- Sr3MnAsF5 (R-3m): LDA+U spin-spiral rotation angle per unit length (generalized Bloch theorem) 244 ° per nm